Computed values

Compound & Space group & Theory & Result \\
\hline
B2 RuSc & Pm-3m & DFT (PBE) & unit cell volume 33.06 Å³; number of atoms in the cell 2 \\
Zr2In2Si3Te & P21/m & r2SCAN+rVV10 & unit cell volume (48 atoms) 1036 Å³; volume per atom 21.58 Å³ \\
wolframite-type ScTaO$_{4}$ & - & HSE06 hybrid DFT & unit cell volume (12 atoms) 139.4 Å³; volume per atom 11.62 Å³ \\
orthorhombic ordered CdTe$_{0.25}$Se$_{0.75}$ & Pmm2, #25 & r2SCAN+rVV10 & unit cell volume 238.7 Å³; number of atoms in the cell 8 \\
uvarovite garnet Ca$_{3}$Cr$_{2}$Si$_{3}$O$_{12}$ & - & r2SCAN+U & unit cell volume 1731 Å³; number of atoms in the cell 160; volume per atom 10.82 Å³ \\
orthorhombic TaMo$_{4}$ & Fmmm, #69 & EAM (force field) & unit cell volume 320.3 Å³; number of atoms in the cell 20 \\
trigonal SiGe & P3m1, #156 & DFT (PBEsol) & unit cell volume 128.7 Å³; number of formula units Z 3 \\
tetragonal Li$_{2}$LuYO$_{4}$ & I$\bar{4}$m2, #119 & r2SCAN meta-GGA & unit cell volume 196.8 Å³; number of atoms in the cell 16 \\
hexagonal La$_{2}$In & P6$_{3}$/mmc, #194 & r2SCAN meta-GGA & unit cell volume (6 atoms) 198.6 Å³; volume per atom 33.10 Å³ \\
L12 ZrAl3 & Pm-3m & HSE06 hybrid DFT & unit cell volume (Z = 1) 68.16 Å³; volume per atom 17.04 Å³ \\
rock-salt LiCl & Fm-3m & CHGNet 0.3.0 (machine-learned potential) & unit cell volume 136.2 Å³; number of atoms in the cell 8 \\
monoclinic K$_{5}$RbAu$_{2}$Br$_{4}$ & C2, #5 & HSE06 hybrid DFT & unit cell volume 935.6 Å³; number of formula units Z 2 \\
GaGeSe & C2/m & PET-OMat-S+D3(BJ) (machine-learned potential) & unit cell volume (Z = 4) 291.3 Å³ \\
kyawthuite (SbBiO$_{4}$) & - & HSE06 hybrid DFT & unit cell volume 322.4 Å³; number of atoms in the cell 24 \\
tetragonal Ca$_{6}$PBiCl$_{6}$ & P4/mmm, #123 & DFT (PBEsol) & unit cell volume 395.3 Å³; number of atoms in the cell 14; volume per atom 28.23 Å³ \\
monoclinic Ca$_{2}$DyTaO$_{6}$ & P2$_{1}$/c, #14 & r2SCANh & unit cell volume (20 atoms) 260.0 Å³ \\